Computed values

crystal  symmetry  theory  result
V₂WTaC₄  P2/m  DFT-HSE06  conventional cell volume 77.50 Å³; number of formula units Z 1
Ta2W2Ge3Si5  Pm  PET-OMAD-S (machine-learned potential)  unit-cell volume 173.2 Å³; number of formula units Z 1; volume per atom 14.43 Å³
Ti3VO8  C2/m  DFT-PBEsol  cell volume (Z = 2) 243.1 Å³
AlGeVO₅  Pnma  DFT-r2SCAN  conventional cell volume (Z = 4) 378.2 Å³